| crystal | space group | theory | result |
|---|---|---|---|
| GdBiO4 | C2/c | r2SCAN | 46 component of the elastic stiffness tensor in Voigt notation -1.3 GPa |
| AlAu4MgSc2 | R-3m | r2SCAN | 11 component of the elastic stiffness tensor in Voigt notation 163 GPa; 12 component of the elastic stiffness tensor in Voigt notation 98.8 GPa; 13 component of the elastic stiffness tensor in Voigt notation 83.9 GPa; 33 component of the elastic stiffness tensor in Voigt notation 184 GPa; 44 component of the elastic stiffness tensor in Voigt notation 21.1 GPa; 14 component of the elastic stiffness tensor in Voigt notation -7.5 GPa |